Calculated properties

- rhombohedral LaAlO3(10-14) (distorted by relaxation) grown on Al(110): r2SCAN+rVV10 (remark: this method missed its lab check) static dielectric constant ε⊥ of the film perpendicular to its plane 25.4
- LaOF(001) grown on WN(10-10): r2SCAN+rVV10 (remark: this method missed its lab check) static dielectric constant ε⊥ of the film perpendicular to its plane 10.7
- SiO2(001) (P41212) grown on RuAl(110): r2SCAN+rVV10 (remark: this method missed its lab check) static dielectric constant ε⊥ of the film perpendicular to its plane 3.87
- YAlO3(001) grown on body-centered cubic W(110): r2SCAN+rVV10 (remark: this method missed its lab check) static dielectric constant ε⊥ of the film perpendicular to its plane 17.3